First-principles data

r2SCAN+rVV10 predicts that beta-CrO₂H [Pmn2₁, #31] has a ρ_calc of 4.57 g/cm³, an E_compound − E_competing phases of -14 meV atom⁻¹ and a cohesion energy of 4.93 eV atom⁻¹. In experiments on CrO2H (bracewellite, Pnma), the density is 4.47 g/cm³ (single crystal).
DFT (PBEsol) gives ZnBa [Pm-3m, #221] an electron-phonon coupling parameter of 0.542 and a conduction-electron mean free path at 300 K of 5.504 nm.